{"formula": "CoO8P2V", "sg": "P21/m, monoclinic", "xc": "r2SCAN+U", "energy separation to the next valence band of the same spin [eV]": 0.46}
{"formula": "LaAu intermetallic", "sg": "Cmcm, orthorhombic", "case": "(010) slab, La termination above Au", "xc": "r2SCAN", "outward displacement of the outermost La atoms relative to the slab centre [Å]": -0.04}